We ran DFT (r2SCAN) on tetragonal BaSr2LaRh (space group P4/mmm) and found that its inverse volume compressibility is 20.0 GPa.
When brannerite-type cadmium metavanadate (space group C2/m) is calculated with DFT (r2SCAN), the inverse volume compressibility is 70.1 GPa.